With PBEsol+DMFT, we obtain for ReFe2Si3 (space group Cmmm, #65) (lattice fixed to that of MnFe2Si3) an electronic heat capacity coefficient γ of 21.672 mJ/(mol K²). Calculations on CsCoScSe3 (space group Cmcm, #63) with r²SCAN+rVV10 yield an isochoric heat capacity (50 K) of 58.8 J/(mol K), an isochoric heat capacity (100 K) of 105.6 J/(mol K), an isochoric heat capacity (200 K) of 135.0 J/(mol K), an isochoric heat capacity (298 K) of 142.8 J/(mol K), an isochoric heat capacity (600 K) of 147.6 J/(mol K) and an isochoric heat capacity (1000 K) of 148.8 J/(mol K). With PBEsol+DMFT, we obtain for Ta4NbW (space group P4/mmm, #123) an electronic heat capacity coefficient γ of 16.434 mJ/(mol K²). With r2SCAN, we obtain for ErS2 (space group P21/c) an isochoric heat capacity (50 K) of 18.6 J/(mol K), an isochoric heat capacity (100 K) of 41.1 J/(mol K), an isochoric heat capacity (200 K) of 62.1 J/(mol K), an isochoric heat capacity (298 K) of 68.4 J/(mol K), an isochoric heat capacity (600 K) of 73.2 J/(mol K) and an isochoric heat capacity (1000 K) of 74.1 J/(mol K).